Calculated properties

formula, space group, theory, calculated electronic band gap [eV]
tetragonal Ru3Nb2Mo, "P4/mmm, No. 123", optB88-vdW, 0.00